Simulation summary

monoclinic zirconium tungsten nitride (Zr2W2N3) in C2/m, -1.6% strain applied along the [100] axis by PET-OMat-S (machine-learned potential) => volume 12 Å³ per atom
tetragonal Sc5Ru4Ga intermetallic in P4/mmm by MACE-MPA-0 (machine-learned potential) => volume 17 Å³ per atom